{"compound": "rhombohedral GaGePo", "space_group": "R-3m", "method": "r2SCAN+rVV10", "cell volume V (hexagonal axes, 18 atoms) [Å³]": 523.8, "volume per atom [Å³]": 29.10}
{"compound": "orthorhombic Dy2Rh3Sn5", "space_group": "Cmc2_1", "method": "r²SCAN", "unit-cell volume (Z = 4) [Å³]": 836.4}
{"compound": "tetragonal Pb2Sn2SSe3", "space_group": "P4mm", "method": "BEEF-vdW", "volume of the conventional unit cell [Å³]": 236.0, "number of formula units Z": 1, "volume per atom [Å³]": 29.50}
{"compound": "monoclinic BiCl", "space_group": "C2/m", "method": "PET-OMAD-S+D3(BJ) (machine-learned potential)", "remark": "doubtful: it relaxed to a cell whose proportions differ from the given one's by over 8%", "cell volume V (16 atoms) [Å³]": 447.6}
{"compound": "SrCu2O3", "space_group": "P2/m", "method": "LDA", "cell volume V [Å³]": 75.84, "number of formula units Z": 1}
{"compound": "trigonal HfVInN", "space_group": "P-3m1", "method": "r²SCAN", "conventional cell volume [Å³]": 120.4, "number of formula units Z": 2, "volume per atom [Å³]": 15.05}
{"compound": "rhombohedral LaCuPO", "space_group": "R-3m", "method": "PBEsol", "cell volume V (hexagonal axes, 24 atoms) [Å³]": 409.4, "volume per atom [Å³]": 17.06}
{"compound": "monoclinic Cd7SeSTe5", "space_group": "Cm", "method": "r²SCAN", "unit cell volume [Å³]": 915.6, "number of formula units Z": 2}
{"compound": "GaP", "space_group": "R-3m", "method": "PW91", "unit cell volume (hexagonal axes, Z = 6) [Å³]": 256.1, "volume per atom [Å³]": 21.34}
{"compound": "Cs2HgBr3Cl", "space_group": "Cm", "method": "HSE06", "unit cell volume [Å³]": 558.4, "number of atoms in the cell": 14}
{"compound": "w-AlN", "method": "HSE06+D3", "unit cell volume (4 atoms) [Å³]": 40.52}
{"compound": "hexagonal Ta2VN3", "space_group": "P-62m", "method": "PBEsol", "unit cell volume [Å³]": 64.14, "number of atoms in the cell": 6}
{"compound": "triclinic C40H20F8N4O8", "space_group": "P-1", "method": "r2SCAN+rVV10", "unit cell volume [Å³]": 790.4, "number of formula units Z": 1}
{"compound": "orthorhombic WMoS4", "space_group": "Cmm2", "method": "PET-MAD-S 1.6+D3(BJ) (machine-learned potential)", "volume of the conventional unit cell [Å³]": 214.3, "number of formula units Z": 2, "volume per atom [Å³]": 17.86}
{"compound": "hexagonal SrCuP", "space_group": "P6_3/mmc", "method": "PBE", "cell volume V [Å³]": 127.0, "number of atoms in the cell": 6}
{"compound": "rhombohedral CsTa4S8", "space_group": "R-3m", "method": "r2SCAN+rVV10", "cell volume (hexagonal axes) [Å³]": 1037, "number of formula units Z": 3, "volume per atom [Å³]": 26.59}
{"compound": "trigonal BaMgBiH", "space_group": "P3m1", "method": "LAK", "cell volume (Z = 1) [Å³]": 112.8}
{"compound": "monoclinic Ca5GeP2", "space_group": "P2_1/c", "method": "r²SCAN", "unit cell volume (32 atoms) [Å³]": 875.2}
{"compound": "orthorhombic KYLuF7", "space_group": "Amm2", "method": "SevenNet-0 (machine-learned potential)", "volume of the unit cell [Å³]": 339.1, "number of formula units Z": 2}
{"compound": "tetragonal Mg6In2N", "space_group": "P4/mmm", "method": "r2SCAN+rVV10", "cell volume V (Z = 1) [Å³]": 169.7}
{"compound": "cubic Rb3CrF6", "space_group": "Fm-3m", "method": "HSE06", "unit cell volume [Å³]": 753.4, "number of formula units Z": 4}
{"compound": "monoclinic P2TeO8", "space_group": "C2/m", "method": "rVV10", "remark": "doubtful: it relaxed to a cell whose proportions differ from the given one's by over 8%", "unit-cell volume (22 atoms) [Å³]": 319.3, "volume per atom [Å³]": 14.51}
{"compound": "rhombohedral LiLu2NbO6", "space_group": "R3", "method": "SevenNet-0+D3(BJ) (machine-learned potential)", "conventional cell volume (hexagonal axes) [Å³]": 374.3, "number of atoms in the cell": 30}
{"compound": "tetragonal Pd5CuIn4", "space_group": "P4/mmm", "method": "r²SCAN", "unit cell volume [Å³]": 166.3, "number of formula units Z": 1, "volume per atom [Å³]": 16.63}
{"compound": "orthorhombic Lu2ZrTiO7", "space_group": "Imma", "method": "r²SCAN", "volume of the conventional unit cell (44 atoms) [Å³]": 534.2}
{"compound": "orthorhombic Na2Bi2Se3S", "space_group": "Imm2", "method": "PBE", "unit cell volume [Å³]": 421.6, "number of formula units Z": 2}
{"compound": "SnPb5Si2", "space_group": "I-4", "method": "PET-OMAD-S (machine-learned potential)", "conventional cell volume [Å³]": 549.7, "number of formula units Z": 2, "volume per atom [Å³]": 34.35}
{"compound": "hexagonal Ta4ZnTlC2", "space_group": "P-6m2", "method": "r²SCAN", "cell volume V (8 atoms) [Å³]": 120.6}
{"compound": "hexagonal InB2Sb3", "space_group": "P-6m2", "method": "PBE+D3(BJ)", "cell volume (Z = 2) [Å³]": 272.1}
{"compound": "orthorhombic Ta3Hf5Si8", "space_group": "Pmm2", "method": "PBE", "unit cell volume (16 atoms) [Å³]": 274.9}
{"compound": "β-Zn2V2O7", "space_group": "C2/m", "method": "MACE-MPA-0+D3(BJ) (machine-learned potential)", "conventional cell volume [Å³]": 274.4, "number of formula units Z": 2}
{"compound": "Bi2CuGaO6", "space_group": "R3", "method": "HSE06", "unit-cell volume (hexagonal axes, 30 atoms) [Å³]": 360.3}